First-principles data

MgAl<sub>2</sub>Te<sub>4</sub> (space group I-4, tetragonal) by PBEsol => static refractive index n(0) averaged over directions 2.725, birefringence n<sub>∥</sub> − n<sub>⊥</sub> relative to the optic axis 0.043